Simulation summary

HSE06 gives a P–As defect pair (PGe–AsSi) in zincblende Si₀.₅Ge₀.₅ (space group F4̄3m) (compositionally ordered alloy) (remark: As_Si–P_Ge can rearrange into a lower defect) a net spin magnetic moment ms at defect charge +1 of 1 μB and a net spin magnetic moment ms at defect charge 0 of 0 μB.